r²SCAN run on HgWO4 (space group C2/c), at 600 K finished: lattice contribution to the thermal conductivity parallel to a = 2.1 W/(m K), lattice thermal conductivity along the b axis = 0.91 W/(m K), κ_L along c = 1.9 W/(m K)
HSE run on SrAl12 (space group I4/mmm, #139) finished: density of electronic states g(E) within roughly 0.4 eV on either side of the Fermi level = 0.367 states/eV per atom
r²SCAN+rVV10 run on C12H12AgNO3S (space group P2_1, #4) finished: theoretical E_gap = 2.67 eV
GGA-PBEsol run on MoFe2Pt3(101) surface (space group P4/mmm, #123), 10.5-Å-thick slab finished: density of electronic states g(E) within roughly 0.2 eV on either side of the Fermi level = 0.949 states/eV per atom, spin polarisation near the Fermi level = -33.52 %, largest on-site spin moment = 3.070 μB
r²SCAN run on Sr2CoAuN (space group P4/mmm), neutral Co vacancy, 30-atom cell (remark: doubtful) finished: spin polarisation near the Fermi level = -4.64 %, total spin magnetic moment of the cell = 1.53 μB, largest on-site spin moment = 1.353 μB
HSE06 + spin-orbit coupling run on AlN/Ga0.6875Al0.3125N heterojunction, strained to Al0.6875Ga0.3125N (0001) (remark: this method failed a lab check: barrier for holes) finished: hole barrier from AlN into Ga0.6875Al0.3125N = -0.495 eV
r²SCAN+rVV10 run on Sr5Sb3 (space group P6_3/mcm, #193) finished: zz component of the Sb electric-field-gradient tensor in its principal axis system = 4.93 ×10²¹ V/m², electric field gradient asymmetry η at the antimony nucleus = 0.92, Sb quadrupolar coupling constant C_Q (absolute value) = 64.7 MHz, frequency of the uppermost Sb NQR line = 17.3 MHz
r²SCAN+U run on Mn2TiO4 (space group P4322), at 600 K finished: lattice contribution to the thermal conductivity parallel to a = 3.6 W/(m K), lattice thermal conductivity along the b axis = 3.6 W/(m K), κ_L along c = 3.8 W/(m K)
r²SCAN with HSE06 band edges run on SrZn2As2 (space group P-3m1, #164), terbium replacing strontium, growth conditions most conducive to defect formation finished: formation energy at the VBM for charge state +1 = -0.06 eV, formation energy at the VBM for charge state 0 = 1.08 eV
r²SCAN+rVV10 run on YAl3S6 (space group R-3m, #166) (remark: the magnetic order is undecided) finished: net magnetic moment μ = 0.04 μB per atom
LAK run on FeSi-type OsSi (space group P213) finished: formation energy per atom = -0.34 eV/atom [observed: formation enthalpy -65.2 kJ/mol (298 K)]
r²SCAN run on Ti2Mn3Sb2 (space group R3m, #160) finished: worst-axis ρ_0λ = 44.0 ×10⁻¹⁶ Ω m², charge-current spin polarization P_j = -2 %
r²SCAN+rVV10 run on La2Te5O13 (space group P-1, #2) finished: volume = 16.5 Å3/atom
DD-RSH-CAM run on I-copper tungsten sulfide, sulfur monovacancy finished: (1+/0) charge transition level above the VBM = 0.47 eV, (1+/0) charge transition level below the CBM = 2.33 eV
r²SCAN run on Ni4PdAlAs (space group P4/mmm, #123) finished: Al quadrupolar coupling constant C_Q (absolute value) = 0.430 MHz, frequency of the uppermost Al NQR line = 0.129 MHz, zz component of the As electric-field-gradient tensor in its principal axis system = 3.26 ×10²¹ V/m², electric field gradient asymmetry η at the arsenic nucleus = 0.00, As quadrupolar coupling constant C_Q (absolute value) = 24.5 MHz, frequency of the uppermost As NQR line = 12.3 MHz
r²SCAN+rVV10 run on C6H3ONCl4 (space group P-1, #2) finished: energy above the convex hull = 235 meV per atom, atomization energy per atom = 4.61 eV/atom, theoretical density = 1.86 g cm⁻³